DFT (r2SCAN) run on CuZn2WO6 (P21/c) finished: effective mass of holes in the b direction = 6.0 m_0, effective hole mass along a direction 2° from the a axis = 6.8 m_0